First-principles data

r²SCAN+rVV10 predicts that Hg$_2$RhV$_2$S$_6$ (C2/m) has a site moments (Rh) of -0.04 μB and a site moments (V) of 0.95 μB.
r²SCAN+rVV10 predicts that K5BaZrAs4 (Cc) has a site moments (Zr) of -0.05 μB.
r²SCAN+rVV10 gives RaUS3 (Pnma) a site moments (U) of 1.87 μB.
r²SCAN gives GdY$_3$V$_4$O$_{16}$ (C222) a site moments (Gd) of 6.88 μB.
r²SCAN predicts that EuCu$_6$P$_2$ (P4/mmm) has a site moments (Eu) of 6.74 μB and a site moments (P) of -0.04 μB.
r²SCAN predicts that Rb$_2$LiYbF$_6$ (Fm-3m) has a site moments (Yb) of 0.96 μB.
r²SCAN gives NiPd$_{14}$Pt (Amm2) a site moments (Ni) of 1.28 μB and a site moments (Pt) of 0.51 μB.
r²SCAN+U+rVV10 predicts that Li$_5$CrI$_8$ (Cmmm) has a site moments (Cr) of 3.22 μB.
r²SCAN gives ThPu$_2$N$_4$ (Cmcm) a site moments (Pu) of 3.58 μB.
r²SCAN+U predicts that Cs$_3$Pu(PO$_4$)$_2$ (C2/m) has a site moments (Pu) of 4.44 μB.
r²SCAN+rVV10 gives Tl$_2$MnUTe$_4$ (P2/m) a site moments (Mn) of 4.48 μB and a site moments (U) of 2.29 μB.
r²SCAN+U predicts that LuCrO$_4$ (I4$_1$22) has a site moments (Cr) of 0.81 μB.
r²SCAN gives C15 Laves phase CeIr$_2$ a site moments (Ce) of 0.36 μB and a site moments (Ir) of -0.03 μB.
r²SCAN+rVV10 gives AuSb$_2$H$_4$F$_{16}$ (P-1) a site moments (Au) of 0.62 μB.
r²SCAN predicts that NiIr (R-3m) has a site moments (Ni) of 0.89 μB and a site moments (Ir) of 0.45 μB.
r²SCAN+rVV10 gives Cl8NaPu3 (R-3m, #166) a site moments (Pu) of 5.31 μB.
r²SCAN+rVV10 gives CsCu$_2$OsCl$_8$ (C2/m) a site moments (Cu) of 0.25 μB and a site moments (Os) of 1.29 μB.
r²SCAN+rVV10 predicts that RbCuAuCl6 (P1) has a site moments (Cu) of 0.56 μB.
r²SCAN predicts that Eu$_6$CrSi$_2$S$_{14}$ (P3) has a site moments (Cr) of 2.62 μB.
r²SCAN gives LiGdCu$_2$As$_2$ (P-3m1) a site moments (Gd) of 7.02 μB and a site moments (As) of -0.03 μB.
r²SCAN predicts that MnFe$_2$Co (I4/mmm) has a site moments (Mn) of -3.55 μB, a site moments (Fe) of 2.65 μB and a site moments (Co) of 1.41 μB.
r²SCAN+rVV10 predicts that RbLiNbCl$_6$ (P-31c) has a site moments (Nb) of 0.65 μB.
r²SCAN predicts that KNa$_4$Cu$_3$F$_{12}$ (Im-3) has a site moments (Cu) of 0.51 μB and a site moments (F) of 0.04 μB.
r²SCAN+rVV10 predicts that Cs$_2$AgU$_2$S$_6$ (C2/m) has a site moments (U) of 1.56 μB.
r²SCAN+rVV10 gives Tl$_2$Pu$_2$Br$_7$ (Cmmm) a site moments (Pu) of 5.22 μB.
r²SCAN+U predicts that BaLaCr$_2$O$_8$ (C2) has a site moments (Cr) of 0.42 μB.
r²SCAN gives MgFe3Al9 (C2/m) a site moments (Mg) of -0.07 μB.
r²SCAN gives Ba$_2$InHfO$_6$ (Fm-3m) a site moments (O) of 0.17 μB.
r²SCAN gives Na2ScNpS4 (P2/m) a site moments (Sc) of 0.05 μB and a site moments (Np) of 3.59 μB.
r²SCAN+U+rVV10 gives Cl6MnRbTi (C2/c, #15) a site moments (Mn) of 4.48 μB and a site moments (Ti) of 0.85 μB.
r²SCAN gives WMnPd$_6$ (P4/mmm) a site moments (W) of 0.26 μB and a site moments (Mn) of 4.30 μB.
r²SCAN gives CrMnAl2 (P4mm) a site moments (Cr) of -2.21 μB and a site moments (Mn) of 3.11 μB.